{"formula": "Cu2CdI2Br2", "sg": "P2", "xc": "r2SCAN+rVV10 shifted to the HSE06 gap", "theoretical energy difference ΔE (absorption onset minus band gap) [eV]": 0.06, "direct absorption edge (α = 10 μm⁻¹) [eV]": 3.58, "optical absorption coefficient for vertical transitions at a wavelength of 589 nm [per μm]": 0.00, "limiting efficiency of a 0.5-micrometre-thick solar cell based on the direct absorption spectrum [%]": 13.9}
{"formula": "In2AlAs2N", "sg": "Imm2", "xc": "PET-OMat-S (machine-learned potential)", "V/N [Å^3/atom]": 22}
{"formula": "AcAl2CrO6", "sg": "C2/c", "xc": "r2SCAN+U", "me* [m_0]": 3.00}
{"formula": "AlCrS3", "sg": "Cmc21", "xc": "r2SCAN+rVV10", "B0 [GPa]": 46}
{"formula": "Re2GaC", "sg": "P63/mmc", "xc": "DFT-r2SCAN", "theoretical VBM–CBM gap [eV]": 0.0}
{"formula": "La4Mg7Si6", "sg": "C2/m", "xc": "DFT-r2SCAN", "B0 [GPa]": 63}
{"formula": "YHfAl", "sg": "P4/nmm", "xc": "DFT-r2SCAN", "ħω_p (intraband, unscreened) [eV]": 2.71, "minimum Drude plasma frequency over polarization directions [eV]": 2.31, "lowest plasmon energy [eV]": 14.05, "plasmonic figure of merit −ε′/ε″ at 633 nm": 0.44, "total solar absorptance of an opaque surface [%]": 43, "luminous transmittance T_lum for a 10 nm thin film [%]": 36}
{"formula": "ScMgAl", "sg": "P63/mmc", "xc": "DFT-r2SCAN", "width of the hyperbolic region [eV]": 0.00, "absorptive part ε2 of the interband dielectric function averaged from 800 to 2500 nm": 33}